CaCd$_2$As$_2$ (P$\bar{3}$m1)
functional: PET-OMAD-S (machine-learned potential)
remark: without LO-TO splitting
highest phonon wavenumber at q = 0 (without LO–TO splitting): 188 cm⁻¹

KLi5Se3 (P3m1)
functional: r²SCAN+rVV10
remark: without LO-TO splitting
highest phonon wavenumber at q = 0 (without LO–TO splitting): 429 cm⁻¹

ordered Ta$_{0.5}$Nb$_{0.5}$C (P$\bar{3}$m1)
functional: PBE
remark: without LO-TO splitting
highest phonon wavenumber at q = 0 (without LO–TO splitting): 599 cm⁻¹

SnGe (F-43m)
functional: GFN1-xTB (tight binding)
remark: without LO-TO splitting
highest phonon wavenumber at q = 0 (without LO–TO splitting): 229 cm⁻¹

Ba$_2$PdZrO$_6$ (Fm$\bar{3}$m)
functional: r2SCAN
remark: without LO-TO splitting
highest phonon wavenumber at q = 0 (without LO–TO splitting): 749 cm⁻¹

beta-tin, at p = 2 GPa
functional: MACE-MPA-0 (machine-learned potential)
remark: without LO-TO splitting
highest phonon wavenumber at q = 0 (without LO–TO splitting): 123 cm⁻¹
experiment: Sn (β-Sn, I41/amd): highest zone-centre phonon 126.6 cm⁻¹ (Γ5 mode, zero-pressure value of fit to pressure data, Raman spectroscopy)

K$_3$AuO (potassium auride oxide) (Pm$\bar{3}$m)
functional: PBEsol
remark: without LO-TO splitting
highest phonon wavenumber at q = 0 (without LO–TO splitting): 241 cm⁻¹

BaW2TeO9 (P21)
functional: r2SCAN
remark: without LO-TO splitting
highest phonon wavenumber at q = 0 (without LO–TO splitting): 951 cm⁻¹